RuFeMg$_2$O$_6$ (space group R3, rhombohedral), (01-12) surface plane by r²SCAN+U (remark: may be polar) → surface energy 1.60 J/m²
Ni$_4$YSi (space group Cmmm, orthorhombic), (010) surface plane, no spin by r²SCAN → surface energy 2.02 J/m²
HfGe2N4 (space group P4122), (110) surface by r²SCAN → surface energy 1.41 J/m²
HgNa$_2$F$_6$ (space group Pnnm, orthorhombic), (011) surface plane by r²SCAN → surface energy 0.27 J/m²